HSE06 with spin–orbit coupling gives Ba₂CaGa₂P₄ [C2/m] an intrinsic thermopower at 600 K of -305 uV/K and an intrinsic thermopower at 900 K of -230 uV/K.

r²SCAN with spin–orbit coupling predicts that Cd₂OTe [I4̄2d] (remark: The undoped crystal's own electrons and holes change the coefficient by 10 μV/K or more up to 10²⁰ per cm³ at 300 K, up to 10²⁰ at 600 K and up to 10²¹ at 900 K, and the second set's often at heavier doping and lower temperature too. Those values, of which some even have their sign reversed, hang on the gap, and on giving electrons and holes the same relaxation time. r2SCAN usually makes a gap too narrow. HSE06 gives these bands a gap of 0.41 eV) has an intrinsic Seebeck coefficient along the a axis at 300 K of -82 uV/K, an intrinsic Seebeck coefficient along the a axis at 600 K of -80 uV/K, an intrinsic Seebeck coefficient along the a axis at 900 K of -82 uV/K, an undoped c-axis Seebeck coefficient at 300 K of -64 uV/K, an undoped c-axis Seebeck coefficient at 600 K of -53 uV/K and an undoped c-axis Seebeck coefficient at 900 K of -52 uV/K.

r²SCAN with spin–orbit coupling gives Ba₅BiO₂Sb [P4/mmm] (remark: The undoped crystal's own electrons and holes change the coefficient by 10 μV/K or more up to 10¹⁸ per cm³ at 600 K and up to 10¹⁹ at 900 K, and the second set's often at heavier doping and lower temperature too. Those values, of which some even have their sign reversed, hang on the gap, and on giving electrons and holes the same relaxation time. r2SCAN usually makes a gap too narrow. HSE06 gives these bands a gap of 0.52 eV) an intrinsic thermopower at 300 K of -31 uV/K, an intrinsic thermopower at 600 K of -27 uV/K and an intrinsic thermopower at 900 K of -45 uV/K.

r²SCAN with spin–orbit coupling gives Bi₂MgSr₂ [Cmc2₁] (remark: The undoped crystal's own electrons and holes change the coefficient by 10 μV/K or more up to 10¹⁸ per cm³ at 600 K and up to 10¹⁹ at 900 K, and the second set's often at heavier doping and lower temperature too. Those values hang on the gap, and on giving electrons and holes the same relaxation time. r2SCAN usually makes a gap too narrow. HSE06 gives these bands a gap of 0.47 eV) an intrinsic thermopower at 600 K of -149 uV/K and an intrinsic thermopower at 900 K of -111 uV/K.

HSE06 with spin–orbit coupling gives germanium monosulfide [P2₁/m] an intrinsic thermopower at 300 K of -13 uV/K, an intrinsic thermopower at 600 K of -14 uV/K and an intrinsic thermopower at 900 K of -17 uV/K.

r²SCAN with spin–orbit coupling predicts that CaSe₃Sn₂ [Immm] (remark: The undoped crystal's own electrons and holes change the coefficient by 10 μV/K or more up to 10¹⁹ per cm³ at 900 K, and the second set's often at heavier doping and lower temperature too. Those values hang on the gap, and on giving electrons and holes the same relaxation time. r2SCAN usually makes a gap too narrow. HSE06 gives these bands a gap of 0.72 eV) has an undoped c-axis Seebeck coefficient at 300 K of 202 uV/K, an undoped c-axis Seebeck coefficient at 600 K of 125 uV/K and an undoped c-axis Seebeck coefficient at 900 K of 83 uV/K.

r²SCAN with spin–orbit coupling gives P₄RuSi₄ [P1] an undoped Seebeck coefficient along the best-conducting direction at 900 K of -670 uV/K, an intrinsic Seebeck coefficient along the second most conductive axis at 900 K of -180 uV/K and a Seebeck coefficient α without doping (third most conductive axis, T = 900 K) of -138 uV/K.

r²SCAN with spin–orbit coupling predicts that silver orthosilicate [P4₂/n] (remark: The undoped crystal's own electrons and holes change the coefficient by 10 μV/K or more up to 10¹⁸ per cm³ at 900 K, and the second set's often at heavier doping and lower temperature too. Those values hang on the gap, and on giving electrons and holes the same relaxation time. r2SCAN usually makes a gap too narrow. HSE06 gives these bands a gap of 1.84 eV) has an intrinsic Seebeck coefficient along the a axis at 600 K of -242 uV/K, an intrinsic Seebeck coefficient along the a axis at 900 K of -222 uV/K, an undoped c-axis Seebeck coefficient at 600 K of -232 uV/K and an undoped c-axis Seebeck coefficient at 900 K of -246 uV/K.

r²SCAN with spin–orbit coupling gives Au₂Si₂Th [I4/mmm] (remark: The undoped crystal's own electrons and holes change the coefficient by 10 μV/K or more up to 10²¹ per cm³ at 300 K, up to 10²¹ at 600 K and up to 10²¹ at 900 K, and the second set's often at heavier doping and lower temperature too. Those values, of which some even have their sign reversed, hang on the overlap, and on giving electrons and holes the same relaxation time. r2SCAN can close a real gap) an intrinsic thermopower at 300 K of 4 uV/K, an intrinsic thermopower at 600 K of 4 uV/K and an intrinsic thermopower at 900 K of 3 uV/K.

HSE06 with spin–orbit coupling predicts that cooperite (platinum(II) sulfide) has an intrinsic Seebeck coefficient along the a axis at 900 K of -99 uV/K and an undoped c-axis Seebeck coefficient at 900 K of -821 uV/K.

HSE06 with spin–orbit coupling gives Ag2HgSiTeS3 [Cm] an intrinsic thermopower at 600 K of -522 uV/K and an intrinsic thermopower at 900 K of -356 uV/K.

HSE06 with spin–orbit coupling predicts that NSbSr₂Zn [P2₁/m] has an undoped Seebeck coefficient along the best-conducting direction at 600 K of 672 uV/K, an undoped Seebeck coefficient along the best-conducting direction at 900 K of 477 uV/K, an intrinsic Seebeck coefficient along the second most conductive axis at 600 K of -310 uV/K, an intrinsic Seebeck coefficient along the second most conductive axis at 900 K of -205 uV/K, a Seebeck coefficient α without doping (third most conductive axis, T = 600 K) of 46 uV/K and a Seebeck coefficient α without doping (third most conductive axis, T = 900 K) of -14 uV/K.

r²SCAN with spin–orbit coupling predicts that As₆BaSr [Cm] (remark: The undoped crystal's own electrons and holes change the coefficient by 10 μV/K or more up to 10²⁰ per cm³ at 300 K, up to 10²⁰ at 600 K and up to 10²⁰ at 900 K, and the second set's often at heavier doping and lower temperature too. Those values, of which some even have their sign reversed, hang on the overlap, and on giving electrons and holes the same relaxation time. r2SCAN can close a real gap. HSE06 gives these bands a gap of 0.03 eV) has an intrinsic thermopower at 300 K of 12 uV/K, an intrinsic thermopower at 600 K of 3 uV/K and an intrinsic thermopower at 900 K of -11 uV/K.

r²SCAN with spin–orbit coupling predicts that MoO3 [Cmcm] has an intrinsic Seebeck coefficient along the a axis at 900 K of -118 uV/K, an intrinsic Seebeck coefficient along the b axis at 900 K of -86 uV/K and an undoped c-axis Seebeck coefficient at 900 K of -836 uV/K.

HSE06 with spin–orbit coupling gives Hf2Ni2GaSb [I-42d] an intrinsic thermopower at 300 K of -311 uV/K, an intrinsic thermopower at 600 K of -170 uV/K and an intrinsic thermopower at 900 K of -133 uV/K.

HSE06 with spin–orbit coupling predicts that Ag₂AsCuS₄ [I4̄] has an intrinsic thermopower at 900 K of -373 uV/K.